Q: What does DFT-HSE06 give for Rh2CaGe2 (I4/mmm)?
A: The volume of the unit cell (10 atoms) is 177.7 Å³.

Task: estimate the DFT-r2SCAN result for Hf2SrBaO6 (P4/mmm).
Answer: volume of the unit cell 141.3 Å³ and number of formula units Z 1

Q: What does DFT-PBEsol give for BiRbK2F6 (R3)?
A: The volume of the unit cell (hexagonal axes, 30 atoms) is 624.4 Å³.

Q: What does GFN1-xTB (tight binding) give for platinum (Im-3m)?
A: The volume of the unit cell (2 atoms) is 34.39 Å³ and the volume per atom is 17.19 Å³.

Task: estimate the DFT-r2SCAN result for AlBiPb2S5 (Cmc21).
Answer: volume of the unit cell (36 atoms) 882.0 Å³ and volume per atom 24.50 Å³

Q: What does DFT-HSE06 give for YNa2AsO4 (P2/m)?
A: The volume of the unit cell (Z = 1) is 103.4 Å³ and the volume per atom is 12.93 Å³.

Task: estimate the DFT-PBE result for rubidium tetraselenotungstate (C2/m).
Answer: volume of the unit cell (Z = 4) 1155 Å³

Task: estimate the DFT (LDA) result for diamond-cubic germanium (Fd-3m).
Answer: volume of the unit cell (8 atoms) 174.8 Å³ and volume per atom 21.85 Å³

Task: estimate the DFT-r2SCAN result for Lu2RbF7 (I-4m2).
Answer: volume of the unit cell (Z = 4) 712.4 Å³ and volume per atom 17.81 Å³

Task: estimate the DFT-r2SCAN result for La3PdSi2 (Pnma).
Answer: volume of the unit cell 647.3 Å³, number of formula units Z 4 and volume per atom 26.97 Å³

Task: estimate the DFT-PBEsol result for CuNiLaSi (P-6m2).
Answer: volume of the unit cell 140.9 Å³ and number of atoms in the cell 8

Task: estimate the PET-OMAD-S (machine-learned potential) result for lutecium (P63/mmc).
Answer: volume of the unit cell 54.07 Å³ and number of atoms in the cell 2

Task: estimate the DFT-PBE result for V2ErSiC (Cmcm).
Answer: volume of the unit cell (Z = 4) 299.4 Å³ and volume per atom 14.97 Å³

Task: estimate the DFT-HSE06 result for YFrO2 (P63/mmc).
Answer: volume of the unit cell 152.7 Å³, number of atoms in the cell 8 and volume per atom 19.09 Å³

Task: estimate the DFT-r2SCAN result for Cu2CeK2S4 (C2/m).
Answer: volume of the unit cell 405.5 Å³ and number of formula units Z 2

Q: What does DFT-PBEsol give for Ga2PdLi (Fm-3m)?
A: The volume of the unit cell (Z = 4) is 225.0 Å³.

Q: What does r2SCAN+rVV10 give for AlCu3S4 (P-43m)?
A: The volume of the unit cell (Z = 1) is 141.5 Å³.

Q: What does DFT-HSE06 give for Al2MnCr (P4/mmm) (remark: doubtful)?
A: The volume of the unit cell is 61.36 Å³ and the number of atoms in the cell is 4.

Q: What does r2SCANh give for Al27Cu9As17PSe18 (Pmm2)?
A: The volume of the unit cell is 1592 Å³ and the number of formula units Z is 1.

Task: estimate the DFT-PBE result for WTa4C5 (I4/m).
Answer: volume of the unit cell 221.0 Å³ and number of formula units Z 2

Task: estimate the DFT-PBE result for cupric dichromate (C2/c).
Answer: volume of the unit cell (Z = 4) 660.8 Å³

Q: What does rev-vdW-DF2 give for Sb3AsO6 (P1)?
A: The volume of the unit cell (10 atoms) is 172.5 Å³.

Task: estimate the DFT-r2SCAN result for Ni9Ge2S2 (I-4m2).
Answer: volume of the unit cell (Z = 2) 310.7 Å³

Task: estimate the rigid-ion Morse (force field) result for cubic calcium zirconium trioxide (Pm-3m).
Answer: volume of the unit cell 70.16 Å³ and number of formula units Z 1